Calculated properties

Hg2SSe in R3m by r²SCAN+rVV10 -> density 7.80 g/cm³, energy above the lowest-energy combination of other phases 40 meV atom⁻¹, cohesive energy 2.02 eV per atom, DOS(EF) 0.01 per eV per atom
amorphous Si61Ta32Al7 oxynitride with 32% N by a learned potential -> density 4.400 g/cm³, atomic number density 71.447 atoms/nm³, ⟨CN_cation⟩ 4.340
As28Sb8Te40Se24 glass by r²SCAN+rVV10 (remark: a learned potential made the glass) -> density 5.23 g/cm³
HfIn2O5 in P2_1/c by DFT (r2SCAN) -> density 8.09 g/cm³, energy above the lowest-energy combination of other phases 66 meV atom⁻¹, cohesive energy 5.69 eV per atom
CeIN in P4/nmm by r²SCAN+rVV10 -> density 6.36 g/cm³, energy above the lowest-energy combination of other phases -144 meV atom⁻¹, cohesive energy 5.33 eV per atom
AsTe3 in P321 by r²SCAN+rVV10 -> density 4.51 g/cm³, energy above the lowest-energy combination of other phases 132 meV atom⁻¹, cohesive energy 2.52 eV per atom
Cu2HgSnTe2S2 in C2 by r²SCAN+rVV10 -> density 6.33 g/cm³, energy above the lowest-energy combination of other phases 53 meV atom⁻¹, cohesive energy 3.21 eV per atom
73Al2O3-27Sc2O3 glass (mol%) by r²SCAN+rVV10 (remark: a learned potential made the glass) -> density 3.366 g/cm³, E 154.501 GPa, ⟨CN_cation⟩ 4.979, average bond length d_avg 1.913 angstrom, formation energy per atom -3.375 eV per atom
68HfO2-32TiO2 glass (mol%) by r²SCAN+rVV10 (remark: a learned potential made the glass) -> density 7.771 g/cm³, E 140.418 GPa, ⟨CN_cation⟩ 6.182, average bond length d_avg 2.061 angstrom, formation energy per atom -3.593 eV per atom
SrBi2In2O7 in R32 by DFT (r2SCAN) -> density 6.053 g/cm³, avg. NN distance rNN 2.092 angstrom, lattice parameter a 5.747 angstrom, unit-cell parameter c 24.38 angstrom, mean bond length between the In site and its 4 nearest neighbours 2.048 angstrom
amorphous Si91Mg9 oxynitride with 14% N by r²SCAN+rVV10 (remark: a learned potential made the glass) -> density 2.331 g/cm³, E 76.826 GPa, ⟨CN_cation⟩ 3.986, average bond length d_avg 1.675 angstrom, formation energy per atom -2.639 eV per atom
Co3FeNi4 in I4/mmm by DFT (r2SCAN) -> density 9.01 g/cm³, energy above the lowest-energy combination of other phases 15 meV atom⁻¹, cohesive energy 4.74 eV per atom, DOS(EF) 0.47 per eV per atom
CTa3Ti in P2_1/m by DFT (r2SCAN) -> density 13.06 g/cm³, energy above the lowest-energy combination of other phases 42 meV atom⁻¹, DOS(EF) 0.79 per eV per atom
CoNb2OsSn2 in I-42d by DFT (r2SCAN) -> density 9.85 g/cm³, energy above the lowest-energy combination of other phases 65 meV atom⁻¹, cohesive energy 5.54 eV per atom, DOS(EF) 0.82 per eV per atom
B4MnPr in I4/mmm by DFT (r2SCAN) -> density 5.93 g/cm³, energy above the lowest-energy combination of other phases 37 meV atom⁻¹, DOS(EF) 0.19 per eV per atom
NbO5Ti2 in P-1 by r²SCAN+U -> density 5.09 g/cm³, energy above the lowest-energy combination of other phases 36 meV atom⁻¹
Bi7Cl8O8Pb in I4mm by HSE06+D3 -> density 7.93 g/cm³
KLiNb2O4 in P-3m1 by r²SCAN+rVV10 -> density 5.62 g/cm³, energy above the lowest-energy combination of other phases 10 meV atom⁻¹, cohesive energy 5.93 eV per atom
MoO6W in P2_1/c by r²SCAN+U -> density 5.87 g/cm³, energy above the lowest-energy combination of other phases 3 meV atom⁻¹
AsC2Hf2PTa2 in P6_3mc by DFT (r2SCAN) -> density 12.14 g/cm³, energy above the lowest-energy combination of other phases 25 meV atom⁻¹, cohesive energy 7.26 eV per atom, DOS(EF) 0.159 per eV per atom
Bi3Ca7O2 in Cmmm by r²SCAN+rVV10 -> density 5.30 g/cm³, energy above the lowest-energy combination of other phases 114 meV atom⁻¹, cohesive energy 4.10 eV per atom, DOS(EF) 0.32 per eV per atom
K7AgCrV8Te7O48 in P3 by DFT (r2SCAN) -> density 3.98 g/cm³, energy above the lowest-energy combination of other phases 68 meV atom⁻¹, cohesive energy 4.59 eV per atom
F7FeSe in C2/c by r²SCAN+U+rVV10 -> density 3.41 g/cm³, energy above the lowest-energy combination of other phases 97 meV atom⁻¹
Al3Cs3F18Li2Ti in R3m by DFT (r2SCAN) -> density 3.28 g/cm³, cohesive energy 4.94 eV per atom
Ca2HPd10 in Cmm2 by DFT (r2SCAN) -> density 8.68 g/cm³, energy above the lowest-energy combination of other phases 35 meV atom⁻¹, cohesive energy 4.01 eV per atom, DOS(EF) 0.88 per eV per atom
NbS6SiSn2 in P1 by r²SCAN+rVV10 -> density 3.92 g/cm³, energy above the lowest-energy combination of other phases 121 meV atom⁻¹, cohesive energy 4.40 eV per atom
ZrVP in Pnma by DFT-PBEsol -> density 6.44 g/cm³, energy above the lowest-energy combination of other phases -130 meV atom⁻¹, DOS(EF) 0.51 per eV per atom
orthorhombic CuGeO3 by DFT (r2SCAN) -> density 5.03 g/cm³, energy above the lowest-energy combination of other phases 36 meV atom⁻¹, cohesive energy 4.62 eV per atom [expt.: density 5.11 g/cm³]
AgZr2 in I4/mmm by r²SCAN+rVV10 -> density 7.63 g/cm³, energy above the lowest-energy combination of other phases -13 meV atom⁻¹, cohesive energy 5.14 eV per atom, DOS(EF) 0.52 per eV per atom
amorphous Sb50Ge6Te28S16 by r²SCAN+rVV10 (remark: a learned potential made the glass) -> density 5.495 g/cm³, E 23.862 GPa, average atomic coordination 2.770, average bond length d_avg 2.770 angstrom, formation energy per atom -0.009 eV per atom
amorphous Zr65Al35 oxynitride with 40% N by r²SCAN+rVV10 (remark: a learned potential made the glass) -> density 4.837 g/cm³, E 149.416 GPa, ⟨CN_cation⟩ 5.372, average bond length d_avg 2.067 angstrom, formation energy per atom -2.662 eV per atom
HTeY in P-6m2 by DFT (r2SCAN) -> density 6.14 g/cm³, energy above the lowest-energy combination of other phases -79 meV atom⁻¹, cohesive energy 4.25 eV per atom